Simulation summary

r²SCAN+U run on CrO6OsTh (space group #149) finished: formation energy = -2.53 eV per atom
r²SCAN+rVV10 run on Ag2K2SiTe4 (space group #72) finished: density = 4.89 g/cm³, energy above competing phases = 12 meV/atom, cohesive energy = 3.10 eV/atom
rev-vdW-DF2 run on AlLa2PtSn2 (space group #44), (001) in-plane biaxial strain of +1.6% finished: density of states within about 0.2 eV of the Fermi level = 0.686 states/eV per atom, energy relative to the unstrained cell = 4.475 meV/atom, mean in-plane stress, positive in tension = 1.621 GPa
r²SCAN run on Cd2InY (space group #123) finished: calculated band gap = 0.00 eV